Computed values

At the MACE-MPA-0 (machine-learned potential) level, Mg2ScBiO6 (space group R3) shows a unit-cell volume (hexagonal axes, Z = 3) of 361.1 Å³.
According to PBE+D3, CdS (space group P63/mmc) has a cell volume (4 atoms) of 81.70 Å³.
According to MACE-MPA-0 (machine-learned potential), monoclinic Lu2Si2S7 (space group C2/m, No. 12) has a unit cell volume (Z = 2) of 526.7 Å³.
According to r²SCAN+D3(BJ), trigonal Pt2PdTe6 (space group P-31m, No. 162) has a volume of the conventional unit cell (9 atoms) of 222.4 Å³.
At the DFT (r2SCAN) level, cubic MoRu (space group Pm-3m, No. 221) (remark: doubtful) shows a unit cell volume of 29.92 Å³ and a number of formula units Z of 1.
At the DFT (r2SCAN) level, tetragonal Eu4Sb2O (space group I4/mmm, No. 139) shows a unit cell volume of 399.4 Å³ and a number of formula units Z of 2.
According to r²SCAN+U, orthorhombic Cs2MoO(P2O7) (space group Pba2, No. 32) has a unit cell volume (26 atoms) of 454.0 Å³.
According to DFT (PBEsol), orthorhombic Pd3Pt2ZnSe (space group Pmm2, No. 25) has a unit cell volume (Z = 1) of 107.9 Å³.
According to PET-OMat-S (machine-learned potential), La2RuAlO6 (space group P4/mmm) has a unit cell volume of 118.3 Å³ and a number of atoms in the cell of 10.
According to HSEsol, L12 Mn3Ge (space group Pm-3m) (remark: doubtful) has a unit cell volume of 64.31 Å³ and a number of atoms in the cell of 4.
According to MACE-MPA-0 (machine-learned potential), tetragonal Ti3Ru2Pt (space group P4/mmm, No. 123) has a volume of the conventional unit cell (6 atoms) of 90.03 Å³ and a volume per atom of 15.01 Å³.
At the DFT (r2SCAN) level, monoclinic CrPa8S17 (space group C2/m, No. 12) shows a volume of the conventional unit cell of 1159 Å³, a number of atoms in the cell of 52 and a volume per atom of 22.29 Å³.
At the DFT (PBEsol) level, tetragonal LaSb2O4Cl (space group P4/mmm, No. 123) shows a cell volume V of 129.6 Å³ and a number of formula units Z of 1.
According to DFT (PBEsol), monoclinic Fe3WB4 (space group Pc, No. 7) has a unit cell volume of 136.8 Å³, a number of formula units Z of 2 and a volume per atom of 8.551 Å³.
According to DFT (PBEsol), orthorhombic MnSn2TaO8 (space group Immm, No. 71) has a unit cell volume (Z = 4) of 557.7 Å³ and a volume per atom of 11.62 Å³.
According to PBE+U, perovskite neodymium manganite has a volume of the unit cell of 249.0 Å³ and a number of formula units Z of 4.